Simulation summary

r²SCAN predicts that BaCuZn2 [R3m] has an absorption cross section per unit volume of a small sphere in water from 400 to 700 nm of 33 μm²/μm³ and an absorption cross section per unit volume of a small sphere in water from 700 to 1350 nm of 5.7 μm²/μm³.
r²SCAN predicts that La3Rh2Sn4 [C2/m] has an absorption cross section per unit volume of a small sphere in water from 400 to 700 nm of 16 μm²/μm³ and an absorption cross section per unit volume of a small sphere in water from 700 to 1350 nm of 5.9 μm²/μm³.